the Ca-Au-Zn-Ga compound Ca2AuZn4Ga3 (P-4m2) was studied in DFT-r2SCAN, where its ratio of absorption cross-section to particle volume for a small sphere suspended in water at wavelengths of 400 to 700 nm equals 20 μm²/μm³ and its ratio of absorption cross-section to particle volume for a small sphere suspended in water at wavelengths of 700 to 1350 nm equals 4.9 μm²/μm³. vanadium chromium germanide (V6CrGe) (Amm2) was studied in DFT-r2SCAN, where its stiffness coefficient c11 equals 287 GPa, its stiffness coefficient c12 equals 157 GPa, its stiffness coefficient c13 equals 158 GPa, its stiffness coefficient c22 equals 290 GPa, its stiffness coefficient c23 equals 164 GPa and its stiffness coefficient c33 equals 288 GPa.